{"compound": "B2NP", "space_group": "Cm", "method": "r2SCAN+rVV10", "volume of the conventional unit cell [Å³]": 77.19, "number of formula units Z": 2}
{"compound": "ZnBeSnSiN4", "space_group": "Pc", "method": "DFT-r2SCAN", "volume of the conventional unit cell (Z = 2) [Å³]": 169.9, "volume per atom [Å³]": 10.62}
{"compound": "CuInTe2", "space_group": "R3m", "method": "optB88-vdW", "volume of the conventional unit cell (hexagonal axes, Z = 3) [Å³]": 372.4}
{"compound": "Mg2CdZnS4", "space_group": "Cm", "method": "PET-MAD-S 1.6 (machine-learned potential)", "volume of the conventional unit cell [Å³]": 359.4, "number of formula units Z": 2}
{"compound": "Li2BaSi2N4", "space_group": "P2/m", "method": "DFT-HSE06", "volume of the conventional unit cell [Å³]": 127.7, "number of formula units Z": 1}
{"compound": "SrCo2F6", "space_group": "P-31m", "method": "r2SCAN+U", "volume of the conventional unit cell (9 atoms) [Å³]": 129.1, "volume per atom [Å³]": 14.34}
{"compound": "WRu2", "space_group": "P-1", "method": "MACE-MPA-0 (machine-learned potential)", "remark": "doubtful", "volume of the conventional unit cell (Z = 2) [Å³]": 88.66}
{"compound": "Pb2FeNbO6", "space_group": "Fm-3m", "method": "DFT-PBEsol", "remark": "not the ground state", "volume of the conventional unit cell [Å³]": 504.1, "number of formula units Z": 4, "volume per atom [Å³]": 12.60}
{"compound": "CaHfN2", "space_group": "R-3m", "method": "DFT-HSE06", "volume of the conventional unit cell (hexagonal axes, 12 atoms) [Å³]": 155.9, "volume per atom [Å³]": 12.99}
{"compound": "Mn2Fe3Co2", "space_group": "Cm", "method": "MEAM (force field)", "volume of the conventional unit cell [Å³]": 163.7, "number of atoms in the cell": 14}
{"compound": "rhombohedral BiFeO3", "method": "MACE-MPA-0 (machine-learned potential)", "volume of the conventional unit cell (hexagonal axes) [Å³]": 394.0, "number of atoms in the cell": 30, "volume per atom [Å³]": 13.13}
{"compound": "Li2Zn", "space_group": "Cmcm", "method": "DFT-r2SCAN", "volume of the conventional unit cell (Z = 4) [Å³]": 185.9, "volume per atom [Å³]": 15.49}
{"compound": "SrPd2GaP", "space_group": "I4mm", "method": "r2SCAN-L", "volume of the conventional unit cell [Å³]": 190.3, "number of formula units Z": 2, "volume per atom [Å³]": 19.03}
{"compound": "CoAg2Cu", "space_group": "P4/mmm", "method": "HSE12s", "remark": "doubtful", "volume of the conventional unit cell (4 atoms) [Å³]": 62.38}
{"compound": "CsTcF6", "space_group": "Fm-3m", "method": "AM05", "volume of the conventional unit cell (Z = 4) [Å³]": 933.2, "volume per atom [Å³]": 29.16}
{"compound": "Ba2CuTeO6", "space_group": "C2/m", "method": "vdW-DF3-opt2", "volume of the conventional unit cell (40 atoms) [Å³]": 572.0}